Calculated properties

According to r²SCAN+rVV10, Sn₂S₃ (space group R3̄m, No. 166) (remark: doubtful: it relaxed to a cell whose proportions differ from the given one's by over 8%) has a unit cell volume (hexagonal axes, Z = 6) of 758.4 Å³.
According to rSCAN, NbAs (space group I41md) has a unit cell volume (Z = 4) of 141.4 Å³.
According to r²SCAN, WGe (space group P2₁3, No. 198) has a unit cell volume (8 atoms) of 122.8 Å³.
According to GGA-PBEsol, Li₆PO₅Cl (space group F4̄3m, No. 216) has a unit cell volume of 554.2 Å³ and a number of atoms in the cell of 52.
According to r²SCAN+D4, La₂MoO₆ (space group I4̄2m, No. 121) has a unit cell volume (18 atoms) of 295.9 Å³.
At the optPBE-vdW level, Fe2Co (space group P-3m1) shows a unit cell volume (Z = 2) of 69.45 Å³.
At the MACE-MPA-0 (machine-learned potential) level, CoCuAl2 (space group Cmmm) shows a unit cell volume (24 atoms) of 349.7 Å³.
At the r²SCAN level, YAu₆Si₂ (space group P4/mmm, No. 123) shows a unit cell volume (9 atoms) of 162.5 Å³.
According to PBE0, Ca₅(BO₃)₃F (space group Cm, No. 8) has a unit cell volume of 455.4 Å³, a number of formula units Z of 2 and a volume per atom of 12.65 Å³.
According to GGA-PBE, NH₄ReO₄ (space group I4₁/a, No. 88) has a unit cell volume of 498.4 Å³ and a number of atoms in the cell of 40.
According to GGA-PBE, SrGa₂ (space group P6/mmm, No. 191) has a unit cell volume of 80.19 Å³ and a number of formula units Z of 1.
At the TM level, TaCo3Al2 (space group P4/mmm) shows a unit cell volume of 72.37 Å³ and a number of atoms in the cell of 6.
At the GAM level, Sr₃Sn₂GeF₁₈ (space group R32, No. 155) shows a unit cell volume (hexagonal axes) of 1235 Å³ and a number of atoms in the cell of 72.
According to GGA-PBEsol, MgYPt₂ (space group Fm3̄m, No. 225) has a unit cell volume of 292.3 Å³ and a number of formula units Z of 4.
According to r²SCAN, PtZnGa (space group I4/mmm) has a unit cell volume (Z = 4) of 206.3 Å³ and a volume per atom of 17.19 Å³.
According to GGA-PBEsol, Pt₂NiPd₂ (space group Cm, No. 8) has a unit cell volume of 140.0 Å³ and a number of formula units Z of 2.
According to GGA-PBEsol, RbCaF₃ (space group Pm3̄m, No. 221) has a unit cell volume (5 atoms) of 87.60 Å³.
According to GGA-PBEsol, ZrW₃Si₂Ge₂ (space group Pmm2, No. 25) has a unit cell volume of 126.0 Å³ and a number of formula units Z of 1.
At the PET-OMat-S+D3(BJ) (machine-learned potential) level, Al₃Ga₃WO₁₂ (space group R3, No. 146) shows a unit cell volume (hexagonal axes) of 554.2 Å³ and a number of formula units Z of 3.
At the r²SCAN level, Ta4B3 (space group Cmcm) shows a unit cell volume of 347.5 Å³ and a number of atoms in the cell of 28.
At the r²SCAN level, Tl₄BS₃I (space group Cc, No. 9) shows a unit cell volume (36 atoms) of 1121 Å³ and a volume per atom of 31.14 Å³.
According to r²SCAN, MgFeAg2 (space group Pmma) has a unit cell volume of 521.3 Å³ and a number of formula units Z of 8.
According to PET-OMAD-S (machine-learned potential), LaMo₂Sn₂C (space group P4/mmm, No. 123) has a unit cell volume (Z = 1) of 114.0 Å³.
At the GGA-PBEsol level, Sr₂ZrSnO₆ (space group P4mm, No. 99) shows a unit cell volume of 137.5 Å³, a number of formula units Z of 1 and a volume per atom of 13.75 Å³.
At the r²SCAN level, MgGa₂Ge₂O₈ (space group Cmce, No. 64) shows a unit cell volume of 541.8 Å³ and a number of atoms in the cell of 52.
At the r²SCAN level, YOF (space group P21/m) shows a unit cell volume of 84.42 Å³ and a number of formula units Z of 2.
At the LDA level, CsCl-type CoGa shows a unit cell volume of 22.25 Å³ and a number of atoms in the cell of 2.
According to PET-OMAD-S (machine-learned potential), W₂MoGeSi₅ (space group Fmm2, No. 42) has a unit cell volume of 489.2 Å³ and a number of atoms in the cell of 36.
According to PBEsol+D3(BJ), ordered AlP₀.₅As₀.₅ (space group I4̄2d, No. 122) has a unit cell volume (16 atoms) of 338.6 Å³.
According to BEEF-vdW, SrMg₇O₈ (space group P3m1, No. 156) has a unit cell volume of 213.8 Å³, a number of atoms in the cell of 16 and a volume per atom of 13.36 Å³.
At the GGA-PBEsol level, NaLaZr2O6 (space group I-42m) shows a unit cell volume of 269.1 Å³ and a number of atoms in the cell of 20.
According to HSE, θ-Al₂O₃ (space group C2/m, No. 12) has a unit cell volume (20 atoms) of 186.8 Å³.